First-principles data

According to GGA-PBEsol, RuCoNiSi₆ (P3m1) has a unit cell volume of 120.5 Å³ and a number of formula units Z of 1.
According to vdW-DF-cx, Zr₄TiTe₄ (I4/m) has a unit cell volume (18 atoms) of 428.9 Å³ and a volume per atom of 23.83 Å³.
At the r²SCAN level, CdHfN2 (P3m1) shows a unit cell volume of 54.55 Å³ and a number of atoms in the cell of 4.
At the r²SCAN level, Cs₃BrCl₂ (Cmcm) shows a unit cell volume of 1074 Å³ and a number of formula units Z of 4.
At the GGA-PBEsol level, Ag₂AlBO₄ (I4̄) shows a unit cell volume of 172.9 Å³, a number of formula units Z of 2 and a volume per atom of 10.81 Å³.
According to r²SCAN+SOC, Zr₆C₅ (C2/m) has a unit cell volume of 315.5 Å³ and a number of formula units Z of 2.
According to r²SCAN, niobium nitride (NbN) (I4₁md) has a unit cell volume (Z = 4) of 88.76 Å³ and a volume per atom of 11.10 Å³.
At the r²SCAN level, K2InPuF8 (I-4m2) shows a unit cell volume (24 atoms) of 363.8 Å³.